Computed values

When Ti3P (P42/n) is calculated with r²SCAN, the B0 is 150 GPa.
We ran r²SCAN on Ni7Si8 (P2/m) and found that its B0 is 181 GPa.